Simulation summary

monoclinic AsSe₅ in Cm / r2SCAN+rVV10 / average partial charge on arsenic by Bader partitioning 0.56 e / average partial charge on selenium by Bader partitioning -0.11 e
tetragonal La₂Au₄GaGe₃ in P4̄m2 / r²SCAN / average partial charge on lanthanum by Bader partitioning 1.64 e / average partial charge on gold by Bader partitioning -0.95 e / average partial charge on gallium by Bader partitioning 0.35 e / average partial charge on germanium by Bader partitioning 0.05 e